Calculated properties

CrFe₂SnGe₂ [Amm2] by r2SCAN meta-GGA => total spin moment 6.07 μB per formula unit
Cs₃TaSe₄ [Pnma] by r2SCAN+rVV10 => total spin moment per formula unit 0.00 μB